DFT results

PET-OMAD-S (machine-learned potential) predicts that GaAl2N3 (space group Immm) has a unit cell volume of 104.1 Å³ and a number of atoms in the cell of 12.

PET-MAD-S 1.6 (machine-learned potential) gives NaC (space group #189) a unit cell volume (Z = 6) of 195.9 Å³.

r2SCAN meta-GGA gives AcPO4 (space group #14) a unit cell volume (24 atoms) of 331.7 Å³.

DFT (PBEsol) predicts that CaHgGeSe3 (space group #174) has a volume of the unit cell (Z = 1) of 178.6 Å³.

PET-OMAD-S+D3(BJ) (machine-learned potential) gives Sc5InN6 (space group #12) a unit cell volume (24 atoms) of 266.3 Å³ and a volume per atom of 11.09 Å³.

optB88-vdW gives PdSeO3 (space group #12) a cell volume of 302.1 Å³ and a number of atoms in the cell of 20.

r²SCAN+U gives CrWF6 (space group R3) a conventional cell volume (hexagonal axes) of 324.0 Å³, a number of formula units Z of 3 and a volume per atom of 13.50 Å³.

DFT (PBE) gives ZrSiGe (space group #22) a unit cell volume (24 atoms) of 421.8 Å³.

PET-OMAD-S+D3(BJ) (machine-learned potential) gives InGa7Te2Se6 (space group P3m1) a unit-cell volume of 394.3 Å³ and a number of atoms in the cell of 16.

r²SCAN+D3(BJ)-ATM gives BaTlO6I (space group P312) a volume of the unit cell (Z = 1) of 149.5 Å³ and a volume per atom of 16.61 Å³.

r2SCAN meta-GGA gives BaSb2O6 (space group #162) a volume of the conventional unit cell (9 atoms) of 142.5 Å³.

SevenNet-l3i5 (machine-learned potential) gives delafossite AuAlO2 (space group #166) a cell volume V (hexagonal axes) of 134.2 Å³ and a number of formula units Z of 3.

r2SCAN meta-GGA predicts that YCoAsH (space group #129) has a cell volume V of 111.3 Å³ and a number of formula units Z of 2.

GFN1-xTB (tight binding) predicts that gamma-CuBr (space group F-43m) has a unit cell volume of 196.0 Å³, a number of atoms in the cell of 8 and a volume per atom of 24.50 Å³.

r2SCAN meta-GGA gives cubic Li3Sb a cell volume V (16 atoms) of 278.6 Å³.

r2SCAN meta-GGA predicts that PdRuMoO6 (space group #7) has a unit cell volume (72 atoms) of 824.4 Å³.

r2SCAN meta-GGA gives RuOsSi2 (space group Fm-3m) a volume of the unit cell (Z = 4) of 200.2 Å³.

r²SCAN+rVV10 predicts that Er2NiIn2Sn4 (space group #65) has a unit cell volume (Z = 2) of 418.0 Å³.

DFT (PBE) gives NaLiCoF4 (space group #63) a unit-cell volume of 345.5 Å³ and a number of atoms in the cell of 28.

r2SCAN meta-GGA gives GdCu2O4 (space group #15) a conventional cell volume (Z = 4) of 311.4 Å³.

HSE06 hybrid DFT predicts that UN (space group #225) (remark: doubtful) has a unit cell volume of 113.8 Å³ and a number of atoms in the cell of 8.

vdW-DF2 predicts that LiZn2ScSe4 (space group #121) has a cell volume V (16 atoms) of 425.6 Å³ and a volume per atom of 26.60 Å³.

rev-vdW-DF2 gives BP (space group P63/mmc) a unit cell volume (4 atoms) of 63.95 Å³.

PET-OMat-S (machine-learned potential) predicts that Sc4PtAu2Zn (space group #166) has a volume of the conventional unit cell (hexagonal axes) of 459.7 Å³ and a number of atoms in the cell of 24.

r²SCAN+rVV10 gives FrBaSb (space group #62) a unit-cell volume (12 atoms) of 577.4 Å³.

vdW-DF2 gives YAlAs2 (space group #156) a unit cell volume of 122.4 Å³ and a number of atoms in the cell of 4.

r2SCAN meta-GGA predicts that EuPdIn (space group Pnma) has a unit cell volume (12 atoms) of 283.8 Å³.

HSE03 predicts that AgAu3In8 (space group #89) has a unit cell volume (Z = 1) of 269.8 Å³.

DFT (PBEsol) predicts that BaTiBi2 (space group #63) has a unit cell volume of 514.7 Å³ and a number of atoms in the cell of 16.

PET-MAD-S 1.6 (machine-learned potential) gives SrCrO4 (space group #141) a volume of the conventional unit cell (24 atoms) of 369.3 Å³.

r2SCAN meta-GGA predicts that GdFe3(BO3)4 (space group #155) has a volume of the conventional unit cell (hexagonal axes) of 600.6 Å³, a number of atoms in the cell of 60 and a volume per atom of 10.01 Å³.

HSEsol gives Cd8Al8Sb7AsTe8 (space group P1) a volume of the unit cell of 977.9 Å³, a number of atoms in the cell of 32 and a volume per atom of 30.56 Å³.